Calculated properties

At the r²SCAN+rVV10 level, C4H10ClNO in P-1, no. 2 shows a unit cell volume of 297.2 Å³ and a number of formula units Z of 2.
According to r²SCAN+rVV10, SrPdS2O in Cmcm, no. 63 has a unit cell volume (Z = 4) of 367.4 Å³.